Calculations on Sr2MgNbO6 [No. 225] with DFT-r2SCAN yield a cell volume of 512.8 Å³, a number of atoms in the cell of 40 and a volume per atom of 12.82 Å³.

Calculations on Sr2CuO2Br2 [No. 139] with DFT (LDA) (remark: doubtful: it relaxed to a cell whose proportions differ from the given one's by over 8%) yield a cell volume of 254.6 Å³, a number of formula units Z of 2 and a volume per atom of 18.18 Å³.